amorphous As-Se-Ge (40 at.% Se and 13 at.% Ge, balance As) by r2SCAN with HSE06's shift (remark: a learned potential made the glass) → refractive index at 1550 nm 3.078
amorphous Ge21Se66Te13 by r2SCAN with HSE06's shift (remark: a learned potential made the glass) → refractive index at 1550 nm 2.631
amorphous As-Se-Ge (34 at.% Se and 22 at.% Ge, balance As) by r2SCAN with HSE06's shift (remark: a learned potential made the glass) → refractive index at 1550 nm 3.295
amorphous Se-Ge-Te-As (27 at.% Ge, 27 at.% Te and 6 at.% As, balance Se) by r2SCAN with HSE06's shift (remark: a learned potential made the glass) → refractive index at 1550 nm 3.211
amorphous Se-Ge-Sb (40 at.% Ge and 11 at.% Sb, balance Se) by r2SCAN with HSE06's shift (remark: a learned potential made the glass) → refractive index at 1550 nm 3.504
amorphous Ge49Sb18Se33 by r2SCAN with HSE06's shift (remark: a learned potential made the glass) → refractive index at 1550 nm 4.435
amorphous Te-Ge-Sb-Si (18 at.% Ge, 11 at.% Sb and 10 at.% Si, balance Te) by r2SCAN with HSE06's shift (remark: a learned potential made the glass) → refractive index at 1550 nm 4.093
amorphous Ge-S-Te-Se (24 at.% S, 22 at.% Te and 12 at.% Se, balance Ge) by r2SCAN with HSE06's shift (remark: a learned potential made the glass) → refractive index at 1550 nm 3.352